DFT results

Task: estimate the Meep, on r2SCAN result for BaReOsB₂ (I-4m2).
Answer: wire-grid extinction ratio at 248 nm 36.9 dB and wire-grid transmittance at 248 nm 44 %